Simulation summary

Compound, Space group, System, Theory, Remark, Result
C14H12CdN4OS2, "C2/c, #15", -, r2SCAN+rVV10, -, main component V_zz of the EFG tensor at S 21.7 ×10²¹ V/m²; η of the EFG at S 0.22; S quadrupolar coupling constant C_Q (absolute value) 36.4 MHz; S NQR frequency ν_NQR (highest line) 18.4 MHz
NaSi2O4(OH)·H2O, Fdd2, -, r2SCAN, -, Froehlich coupling parameter of the electron polaron 2.35; binding energy of the electron polaron 201 meV; electron polaron effective mass 0.80 m_0; effective LO phonon energy ħω_LO 83 meV
VAu3, "I4/mmm, #139", -, LDA, not the ground state, net magnetization 0.54 μB/atom
P-4m2 Si3Ge(112) [diamond structure (110)] on I-42d ZnSiAs2(110), -, -, r2SCAN+rVV10 with HSE06 band edges, -, VBO (film relative to the substrate) 0.304 eV; CBO (film relative to the substrate) -0.565 eV
LiCa2PO, P4/mmm, -, PBEsol, -, C13 29.61 GPa; C33 130.2 GPa; C44 53.48 GPa; VRH Poisson's ratio 0.185; v_L (polycrystal) 7.466 km/s; transverse wave speed c_T in a polycrystalline solid 4.640 km/s
Mo2TiN, "P63/mmc, #194", -, PBEsol, -, volume 13.4 Å3/atom
CaAu3Sn, "P4/nmm, #129", -, r2SCAN, -, unscreened Drude plasma energy 4.48 eV; minimum unscreened ħω_p over polarizations 4.25 eV; energy of the lowest plasmon mode 10.31 eV; −ε′/ε″ (633 nm) 0.83; opaque-surface solar absorptance α_sol 34 %; visible light transmission (VLT) through a 10 nm film 34 %
InAl2As3, "Cc, #9", -, r2SCAN and r2SCAN+rVV10, -, largest component of the Pockels tensor 2.00 pm/V; largest EO figure of merit n³r 55.8 pm/V; max. EO figure of merit n³r/ε_r (ε_r parallel to the field) 4.86 pm/V
C14H10ClNO6, P-1, -, r2SCAN+rVV10, -, enthalpy of formation -0.42 eV atom⁻¹
BaHoCuTe3, "Cmcm, #63", -, r2SCAN+rVV10, -, mean Bader effective charge Q_B of Ba 1.41 e; mean Bader effective charge Q_B of Ho 1.77 e; mean Bader effective charge Q_B of Cu 0.16 e; mean Bader effective charge Q_B of Te -1.11 e
perovskite lanthanum rhodate, -, rhodium on the lanthanum site, r2SCAN with HSE06 band edges, -, no. of unpaired electrons for defect charge 0 0.00; no. of unpaired electrons for defect charge -1 1
MoCoAl2, "P4/mmm, #123", -, SevenNet-l3i5 (machine-learned potential), not the ground state; doubtful: it relaxed to a cell whose proportions differ from the given one's by over 8%, lowest optical phonon frequency at Γ (imaginary shown as negative) 76.18 cm⁻¹
Au2SnP2, Cmcm, -, r2SCAN, -, ε_2 at 0.5 eV excluding the intraband (Drude) term 45; ε_2 at 0.75 eV excluding the intraband (Drude) term 41; ε_2 at 1 eV excluding the intraband (Drude) term 33; ε_2 at 1.25 eV excluding the intraband (Drude) term 20; ε_2 at 1.5 eV excluding the intraband (Drude) term 14; ε_2 at 2 eV excluding the intraband (Drude) term 14
La2Ti2O5S2, "I4/mmm, #139", p-type carriers, HSE06 + SOC, -, Seebeck coefficient at 300 K and a carrier concentration of 1e+18 cm⁻³ 485 μV/K; Seebeck coefficient at 300 K and a carrier concentration of 1e+19 cm⁻³ 288 μV/K; Seebeck coefficient at 300 K and a carrier concentration of 1e+20 cm⁻³ 109 μV/K; Seebeck coefficient at 300 K and a carrier concentration of 1e+21 cm⁻³ 43 μV/K
Ca4MnFeN4, "Cm, #8", -, PBEsol, not the ground state, enthalpy of mixing ΔH_mix from the C2/m end members Ca2FeN2 and Ca2MnN2 -0.779 meV per atom; VRH Poisson's ratio 0.260; v_L (polycrystal) 6.356 km/s; transverse wave speed c_T in a polycrystalline solid 3.620 km/s; Debye characteristic temperature from elastic data 488.0 K
LaPd3(100)/orthorhombic SrZrO3(010) interface, -, -, r2SCAN+rVV10, -, d_min (film–substrate) 2.54 Å; dipole potential step across the interface 0.71 eV
Nb6WRh, "Pm-3, #200", -, r2SCAN, -, Fermi-level DOS including spin-orbit effects 0.84 per eV per atom; spin-orbit-corrected cohesive energy E_coh 6.51 eV atom⁻¹
La2Ag12Al5, R-3m, -, r2SCAN, -, unscreened Drude plasma energy 3.89 eV; minimum unscreened ħω_p over polarizations 3.56 eV; energy of the lowest plasmon mode 10.29 eV; −ε′/ε″ (633 nm) 0.64; opaque-surface solar absorptance α_sol 32 %; visible light transmission (VLT) through a 10 nm film 32 %
MgMnI4, "R-3m, #166", -, r2SCAN+U+rVV10, -, magnetisation μ_0M 0.28 T
Ca5Ni15B4, "P63/mmc, #194", -, r2SCAN, -, ε_2 at 0.5 eV excluding the intraband (Drude) term 84; ε_2 at 0.75 eV excluding the intraband (Drude) term 62; ε_2 at 1 eV excluding the intraband (Drude) term 39; ε_2 at 1.25 eV excluding the intraband (Drude) term 31; ε_2 at 1.5 eV excluding the intraband (Drude) term 26; ε_2 at 2 eV excluding the intraband (Drude) term 18
Ti4WCu3, "P4/mmm, #123", -, PBEsol, -, C33 180.4 GPa; C44 68.23 GPa; maximum local spin moment 0.597 μ_B; VRH Poisson's ratio 0.347; v_L (polycrystal) 5.215 km/s; transverse wave speed c_T in a polycrystalline solid 2.523 km/s
β-copper(II) pyrovanadate, -, -, "r2SCAN+U with the gap of HSE06, with independent particles", -, thin-film extinction coefficient (k) at λ = 193 nm 1.11; film refractive index at 193 nm 2.29
Cd3BeTe4, "P-43m, #215", beryllium-site aluminum, r2SCAN+rVV10 with HSE06 band edges, -, trap level E_t − E_v (+/0) 2.08 eV; trap depth E_c − E_t (+/0) 0.02 eV
Ga2SiS, "P-3m1, #164", -, r2SCAN+rVV10, -, shear modulus G 18 GPa; tensile modulus 47 GPa
WSTe/PtSSe bilayer, -, -, r2SCAN+rVV10, -, adhesion energy 16.32 meV Å⁻²; van der Waals gap 3.72 Å; interlayer dipole step -0.146 eV
MgAgAl3, "P-1, #2", -, r2SCAN, -, mean Mg Bader volume 6.8 Å3; mean Ag Bader volume 25.4 Å3; mean Al Bader volume 19.0 Å3
AlHfPtPd, "F-43m, #216", -, PBEsol, -, lowest optical phonon frequency at Γ (imaginary shown as negative) 61.63 cm⁻¹
behierite (tantalum borate), -, "neutral tantalum monovacancy, under tantalum-rich conditions", r2SCAN, -, ΔE_f 18.70 eV
Sr3LaMn4O12, Pmm2, -, r2SCAN+U, -, enthalpy of formation -2.67 eV atom⁻¹
Sc2SbTe, "P63/mmc, #194", -, G0W0 from r2SCAN, -, G0W0 electron lifetime at 2 eV 2.2 fs; electron IMFP at 2 eV (G0W0) 0.4 nm; electron IMFP at 5 eV (G0W0) 0.7 nm; inelastic lifetime τ of 2 eV holes in the G0W0 approximation 10.9 fs; G0W0 hole inelastic mean free path at 2 eV 4.0 nm
ordered Sr0.5Ca0.5In2O4, "R3m, #160", at 300 kelvin, r2SCAN, -, median phonon MFP for thermal transport 68 nm; median v_g of heat-carrying phonons 2.5 km/s; median lifetime of heat-carrying phonons 22 ps
Sc5Mg2Co2Pd, P4/mbm, -, r2SCAN, -, main component V_zz of the EFG tensor at Mg -0.67 ×10²¹ V/m²; η of the EFG at Mg 0.13; Mg quadrupolar coupling constant C_Q (absolute value) 3.24 MHz; Mg NQR frequency ν_NQR (highest line) 0.969 MHz; main component V_zz of the EFG tensor at Co 5.52 ×10²¹ V/m²; η of the EFG at Co 0.68